Calculated properties

Within MACE-MPA-0 (machine-learned potential), MoSi5C6 [P3m1] is found to have a unit-cell volume of 130.5 Å³, a number of atoms in the cell of 12 and a volume per atom of 10.87 Å³.
Within GGA-PBEsol, HgPb2Se3SnTe [Pm] is found to have a unit cell volume (Z = 1) of 222.4 Å³.
Within GGA-PBEsol, Ca2Zn3SSe4 [R3m] is found to have a conventional cell volume (hexagonal axes, Z = 3) of 770.1 Å³.
Within HSE, CdK2O4Zr [I-4] (remark: doubtful: it relaxed to a cell whose proportions differ from the given one's by over 8%) is found to have a conventional cell volume of 307.5 Å³ and a number of atoms in the cell of 16.
Within AM05, BaAg2HfSe4 [I222] is found to have a cell volume of 439.8 Å³, a number of formula units Z of 2 and a volume per atom of 27.49 Å³.
AgAu4CaMg [I-4m2] was studied in BEEF-vdW, where its conventional cell volume (14 atoms) equals 291.0 Å³.
Within SevenNet-0+D3(BJ) (machine-learned potential), C4H6O [C2/c] (remark: doubtful: it relaxed to a cell whose proportions differ from the given one's by over 8%) is found to have a volume of the unit cell (132 atoms) of 1142 Å³ and a volume per atom of 8.655 Å³.
Bi2PbTe4 [I-4m2] was studied in AM05, where its unit cell volume (Z = 2) equals 497.8 Å³.